DFT results

1. cesium scandium indium iodide (Cs2ScInI6) (space group Fm-3m): r2SCAN+rVV10 energy above the ground-state hull 46 meV per atom, atomization energy per atom 3.10 eV/atom, D_calc 4.34 g/cm³, ΔHf (incl. SOC) -1.369 eV/atom
2. lanthanum manganese gallium oxide (La3MnGa5O14) (space group P321): r2SCAN+U energy above the ground-state hull 0.0 meV per atom, D_calc 5.83 g/cm³
3. rubidium scandium zirconium sulfide (Rb2Sc2ZrS6) (space group C2/m): r2SCAN+rVV10 energy above the ground-state hull 0.0 meV per atom, atomization energy per atom 5.15 eV/atom, D_calc 3.20 g/cm³
4. C13H10CrO5S (space group P-1): r2SCAN+rVV10 energy above the ground-state hull 351 meV per atom, atomization energy per atom 5.09 eV/atom, D_calc 1.67 g/cm³
5. actinium titanium oxide (Ac4Ti4O11) (space group Pm): r2SCAN+U energy above the ground-state hull 39 meV per atom, D_calc 8.08 g/cm³, ΔHf (incl. SOC) -3.408 eV/atom
6. Rb2Ag2SrBr6 (space group C2/m): r2SCAN+rVV10 energy above the ground-state hull 80 meV per atom, atomization energy per atom 3.19 eV/atom, D_calc 4.08 g/cm³
7. Cs2ZrAs2O8 (space group P-3): r²SCAN energy above the ground-state hull 0.0 meV per atom, atomization energy per atom 4.92 eV/atom, D_calc 4.07 g/cm³
8. Cs3AsSe4 (space group Pnma): r2SCAN+rVV10 energy above the ground-state hull 0.0 meV per atom, atomization energy per atom 3.06 eV/atom, D_calc 4.36 g/cm³
9. CrPSe3 (space group P-1): r2SCAN+rVV10 energy above the ground-state hull 24 meV per atom, atomization energy per atom 3.53 eV/atom, D_calc 4.79 g/cm³
10. Cu11Mg4O15 (space group Pm): r²SCAN energy above the ground-state hull 48 meV per atom, atomization energy per atom 4.39 eV/atom, D_calc 5.74 g/cm³
11. Na2CaVO(PO4)2 (space group Pnma): r2SCAN+U energy above the ground-state hull 0.0 meV per atom, D_calc 3.29 g/cm³
12. Ga3Cu3Te4Se2 (space group Cc): r2SCAN+rVV10 energy above the ground-state hull 17 meV per atom, atomization energy per atom 3.46 eV/atom, D_calc 5.90 g/cm³, ΔHf (incl. SOC) -0.377 eV/atom
13. MnMg2SbO6 (space group P21/m): r2SCAN+U energy above the ground-state hull 84 meV per atom, D_calc 5.13 g/cm³, ΔHf (incl. SOC) -2.268 eV/atom
14. copper rhodium sulfide (CuRhS2) (space group R3m): r²SCAN energy above the ground-state hull 43 meV per atom, atomization energy per atom 4.27 eV/atom, D_calc 5.92 g/cm³
15. potassium sodium titanium fluoride (K2NaTiF6) (space group Immm): r2SCAN+U energy above the ground-state hull 0.0 meV per atom, D_calc 2.99 g/cm³
16. Sr9As4S15 (space group R3m): r2SCAN+rVV10 energy above the ground-state hull 0.0 meV per atom, atomization energy per atom 4.39 eV/atom, D_calc 3.63 g/cm³
17. magnesium nickel cobalt oxide (MgNiCo5O12) (space group P1): r2SCAN+U+rVV10 energy above the ground-state hull 136 meV per atom, D_calc 5.10 g/cm³
18. Ba2SrGa2O6 (space group I4/mmm): r²SCAN energy above the ground-state hull 47 meV per atom, atomization energy per atom 5.19 eV/atom, D_calc 6.14 g/cm³
19. barium lanthanum gallium telluride (Ba2LaGaTe5) (space group P-1): r2SCAN+rVV10 energy above the ground-state hull 9 meV per atom, atomization energy per atom 4.28 eV/atom, D_calc 5.64 g/cm³, ΔHf (incl. SOC) -1.578 eV/atom
20. cesium potassium arsenide (Cs2KAs) (space group P63/mmc): r2SCAN+rVV10 energy above the ground-state hull 0.0 meV per atom, atomization energy per atom 1.86 eV/atom, D_calc 3.68 g/cm³
21. cesium calcium protactinium oxide (Cs3Ca2PaO6) (space group C2/m): r²SCAN energy above the ground-state hull 0.0 meV per atom, atomization energy per atom 5.25 eV/atom, D_calc 5.87 g/cm³, ΔHf (incl. SOC) -2.789 eV/atom